crystal, symmetry, functional, atomic volume [Å³ per atom]
Sc2ZnAl, P4/mmm, PET-MAD-S 1.6 (machine-learned potential), 19